Simulation summary

orthorhombic GaFe₅Hf₆ (Immm)
functional: DFT (r2SCAN)
energy above the convex hull: 104 meV atom⁻¹
cohesion energy: 5.53 eV/atom
electronic DOS g(E_F): 0.45 per eV per atom
Sommerfeld parameter γ from the bare DOS at E_F: 12.6 mJ/(mol K²)
volumetric mass density: 12.22 g/cm^3
ΔE_f with SOC: -0.185 eV/atom

tetragonal Ir₄La₂As₃P (P-4m2)
functional: DFT (r2SCAN)
energy above the convex hull: 15 meV atom⁻¹
cohesion energy: 5.79 eV/atom
electronic DOS g(E_F): 0.40 per eV per atom
Sommerfeld parameter γ from the bare DOS at E_F: 9.5 mJ/(mol K²)
volumetric mass density: 11.82 g/cm^3
ΔE_f with SOC: -0.943 eV/atom